Simulation summary

DFT (PBEsol) gives tetragonal CaPt8Zn23 [P4/mmm] a mass density of 11.42 g/cm^3, an E_hull (compound itself excluded from the hull) of 33 meV atom⁻¹ and a N(EF) of 0.24 per eV per atom.

DFT (r2SCAN) gives orthorhombic La3Pd5 [Cmcm] an optical absorption per unit volume of a small spherical particle in water between 400 and 700 nm of 14 μm²/μm³ and an optical absorption per unit volume of a small spherical particle in water between 700 and 1350 nm of 7.0 μm²/μm³.

r2SCAN+U gives rhombohedral AgMn2O6Pa [R3] a n(Ag 4d) per atom summed over filled states of 9.9, a DOS-weighted average of E − E_VBM over occupied Ag 4d states of -1.71 eV, a n(Mn 3d) per atom summed over filled states of 4.9, a DOS-weighted average of E − E_VBM over occupied Mn 3d states of -3.84 eV, a n(Pa 6d) per atom summed over filled states of 1.6 and a DOS-weighted average of E − E_VBM over occupied Pa 6d states of -4.76 eV.

r2SCAN+rVV10 predicts that I-42d AgAlS2(101) on P-4m2 InGaP2(100) [zincblende (110)] has a work of interfacial separation of 0.735 J/m2, a d_min (film–substrate) of 2.40 Å and an interface dipole (ID) of 0.287 eV.

DFT-LDA gives B2 SrTe an onset energy of strong light absorption (abs. coeff. 10/μm) of 1.598 eV, a reflectivity at 589 nm of 30.65 %, an index of refraction n for 589 nm light of 3.281, an imaginary refractive index (589 nm) of 0.772, an index of refraction n for 193 nm light of 1.410 and an imaginary refractive index (193 nm) of 2.347. Measurements on SrTe (Fm-3m) find a refractive index of 2.408 (at 589 nm).

DFT (r2SCAN) predicts that orthorhombic H12Li4N6Zn [C222_1] has a mean on-site interatomic force constant (IFC) for Li of 76 N/m, a mean on-site interatomic force constant (IFC) for Zn of 181 N/m, a mean on-site interatomic force constant (IFC) for N of 549 N/m and a mean on-site interatomic force constant (IFC) for H of 256 N/m.

DFT (r2SCAN) predicts that orthorhombic In3Nb12Sn [Pmmm] has a ħω_p of 3.31 eV, a r.m.s. Fermi speed of 2.27 ×10⁵ m/s, a ρλ of 11.3 ×10⁻¹⁶ Ω m², a plasma frequency along the direction where it is lowest of 3.28 eV, a highest plasma frequency ωp in any direction of 3.36 eV and a product of resistivity and electron mean free path along the most favourable axis of 10.9 ×10⁻¹⁶ Ω m².

DFT (r2SCAN) gives orthorhombic GeN2Ti4 [Cmcm] a C44 of 111 GPa, a C55 of 146 GPa and a C66 of 154 GPa.

DFT (r2SCAN) predicts that tetragonal Ag2Au2Ba [I4/mmm] has a n(Ba 5p) per atom summed over filled states of 6.0, an occupied Ba 5p band centre relative to EF of -13.89 eV, a n(Ag 4d) per atom summed over filled states of 9.9, an occupied Ag 4d band centre relative to EF of -4.59 eV, a n(Au 5d) per atom summed over filled states of 9.8 and an occupied Au 5d band centre relative to EF of -4.51 eV.

r2SCAN+rVV10 with HSE06 band edges predicts that a RuO2(110) contact to 1L GaTe (remark: this method failed a lab check: a barrier's change between two contacts, against spectra) has a Schottky barrier to the conduction band of 1.40 eV and a Schottky barrier to the valence band of 0.723 eV.

r2SCAN with HSE06 band edges predicts that crystalline Ru on amorphous Al2O3 with 2 O/nm² between them (remark: a learned potential made the glass; doubtful) has a Schottky barrier to the valence band of 3.536 eV.

hybrid DFT (HSE06) predicts that cubic Au3Te4V [P-43m] (using the Ag3VTe4 cell parameters) has a wavenumber of the lowest-lying optical phonon at the Brillouin zone centre (negative if imaginary) of 35.85 cm^-1.

r2SCAN+rVV10 predicts that monoclinic ordered Cs0.5Rb0.5Cl3 [P2/m] has an average Cs Bader charge of 0.88 e, an average Rb Bader charge of 0.89 e and an average Cl Bader charge of -0.29 e.

DFT (PBEsol) gives cubic Mg2Si (-1% (001) biaxial strain) a wavenumber of the lowest-lying optical phonon at the Brillouin zone centre (negative if imaginary) of 255.3 cm^-1.

PET-OMat-S (machine-learned potential) gives cubic Au3In [Pm-3m] a wavenumber of the lowest-lying optical phonon at the Brillouin zone centre (negative if imaginary) of 34.51 cm^-1.

DFT (r2SCAN) predicts that orthorhombic B6Lu2Os [Pbam] has a N_5d(EF) of Lu in states/(eV·Lu atom) of 0.15, a N_4f(EF) of Lu in states/(eV·Lu atom) of 0.003, a N_5d(EF) of Os in states/(eV·Os atom) of 0.12 and a N_2p(EF) of B in states/(eV·B atom) of 0.032.

r2SCAN+rVV10 gives triclinic C16H24N6O22 [P-1] a mean atoms-in-molecules (AIM) basin volume for C of 6.2 Å^3, a mean atoms-in-molecules (AIM) basin volume for H of 1.7 Å^3, a mean atoms-in-molecules (AIM) basin volume for O of 16.5 Å^3 and a mean atoms-in-molecules (AIM) basin volume for N of 13.2 Å^3.

mBEEF predicts that tetragonal Ge2HfPt [P4/nmm] has a mean atomic volume of 16 Å^3/atom.

PET-MAD-S 1.6 (machine-learned potential) predicts that Cd6S2Te3Se [Cm] has a bulk modulus B of 45 GPa.

DFT (r2SCAN) gives hexagonal AsPt2Te [P-6m2] a heat of formation of -0.2 eV/atom.

hybrid DFT (HSE06) gives tetragonal Au2KP [I-42d] (-1.5% (001) biaxial strain) (remark: doubtful) an electron effective mass of 0.16 m0.

DFT (PBEsol) predicts that Ca2Mg3CdSb4 [Cm] has a bulk modulus B of 43 GPa.

DFT (r2SCAN) predicts that tetragonal Ge2Pt7Sn [I4/mmm] has a mass density of 16.46 g/cm^3, an E_hull (compound itself excluded from the hull) of 18 meV atom⁻¹, a cohesive energy of 5.48 eV/atom and a N(EF) of 0.33 per eV per atom.

DD-RSH-CAM gives nitrogen incorporated on the sulfur sublattice in triclinic AgInS5Zn3 [P1] (site 1a: 0.86 0.13 0.4) a (+1/-1) CTL above the VBM of 0.66 eV and a (+1/-1) CTL below the CBM of 2.37 eV.